| Crystal | Symmetry | Method | Result |
|---|---|---|---|
| AuNiRbS$_2$ | No. 12 | HSE06 | computed smallest direct gap 2.81 eV |
| Be$_2$Cu$_2$Ca$_3$P$_4$ | No. 164 | HSE06 | computed smallest direct gap 1.44 eV; calculated density 3.34 g/cm3; decomposition energy (negative if stable) 35 meV per atom |